Simulation summary

Na$_2$Ti(BO$_3$)$_2$ (#12) / r2SCAN meta-GGA / conventional cell volume: 225.5 Å³ / number of atoms in the cell: 22 / volume per atom: 10.25 Å³
La3Th (Pm-3m) / r2SCAN meta-GGA / conventional cell volume: 140.2 Å³ / number of atoms in the cell: 4